When B1 In3 N2 P2 (space group P3m1) is calculated with r²SCAN, the cell volume V is 136.6 Å³ and the number of formula units Z is 1. When Ge2 Se1 Sn1 Te2 (space group P3m1) is calculated with PET-OMAD-S (machine-learned potential), the unit cell volume (6 atoms) is 157.4 Å³. We ran r²SCAN on NbAs (niobium monoarsenide) (space group I41md) and found that its conventional cell volume is 140.6 Å³ and its number of formula units Z is 4. We ran r²SCAN+rVV10 on KTlBeI4 (space group P21/m) and found that its volume of the conventional unit cell (14 atoms) is 518.3 Å³ and its volume per atom is 37.02 Å³.